First-principles data

DFT (PBEsol) gives TiV4As3 (space group Pnma) a density of 7.04 g/cm3, a decomposition energy (negative if stable) of 58 meV atom⁻¹ and a total DOS at the Fermi energy of 0.67 per eV per atom.

DFT (PBEsol) predicts that AgCuSn (space group I4/mmm) has a cell volume per atom of 17.8 A^3/atom.

r2SCAN meta-GGA gives K2Tl3PuO6 (space group C2/m) a cell volume per atom of 19.0 A^3/atom.

HISS predicts that the (100) surface of Sc4FeCo3 (space group I4/mmm) (6.5 Å film) has a calculated VBM–CBM gap of 0.00 eV.

G0W0@PBEsol predicts that WAl₄ (space group Cmmm) (start: PBEsol) has a G0W0/PBEsol hot-electron lifetime at 2 eV of 5.1 fs, a hot-electron inelastic scattering length at 2 eV by G0W0 starting from PBEsol of 2.74 nm, a quasihole lifetime at 2 eV from one-shot GW on top of PBEsol of 3.1 fs, an inelastic mean free path λ_h for holes at 2 eV from one-shot GW with a PBEsol starting point of 1.4 nm and a hot-electron inelastic scattering length at 5 eV by G0W0 starting from PBEsol of 1.3 nm.

r²SCAN+rVV10 gives CsCdPdBr₆ (space group C2) a net spin moment of 0.11 Bohr magnetons per atom.

PET-OMat-S (machine-learned potential) predicts that SrCu₂Al (space group P6₃/mmc) has a frequency of the lowest Γ-point optical mode (negative values denote imaginary frequencies) of 42.18 1/cm.

r²SCAN+U shifted to the HSE06 gap gives Cs₂NaNiF₆ (space group C2/m) a real part of the refractive index for E ∥ b at 589 nm of 1.56, a refractive index n for 589 nm light polarised almost normal to the a–b plane of 1.58 and a RI at 589 nm (vibration direction 8° from a) of 1.59.

GW (G0W0@r²SCAN) predicts that KCrF₆ (space group R3̄) has an absolute energy difference between the majority- and minority-spin VBMs of 1.85 eV, a CBM splitting between the two spin channels of 0.74 eV, a spectral weight of the quasiparticle peak at the VBM of 0.70 and a Z factor at the conduction band edge of 0.70.

r2SCAN meta-GGA gives Sc₂ZrRu (space group Imm2) a Sc 3d orbital occupancy per atom of 1.8, a DOS-weighted average of E − E_F over occupied Sc 3d states of -1.46 eV, a Zr 4d orbital occupancy per atom of 3.2, a DOS-weighted average of E − E_F over occupied Zr 4d states of -1.72 eV, a Ru 4d orbital occupancy per atom of 7.5 and a DOS-weighted average of E − E_F over occupied Ru 4d states of -2.34 eV.

HSE06 hybrid DFT predicts that LuCuO₂ (space group R3̄m) (-2.4% uniaxial strain parallel to [11̄00]) has an average Poisson strain of 0.565 %.

r2SCAN meta-GGA predicts that Ba4Nb2O9 (space group P63/m) has a heat of formation of -3.15 eV/atom.